First-principles data

r2SCAN+rVV10 run on C14H22O8P2S2 (P-1) finished: cell volume (Z = 1) = 457.0 Å³
DFT-r2SCAN run on Ta4Ti4Sc17C21 (P-1) finished: unit-cell volume = 612.3 Å³, number of atoms in the cell = 46
DFT-PBEsol run on Mo4V (C2/m) finished: unit-cell volume = 148.4 Å³, number of atoms in the cell = 10
PBE+U run on Cr2Ca3O6 (I4/mmm) finished: unit-cell volume (Z = 2) = 282.5 Å³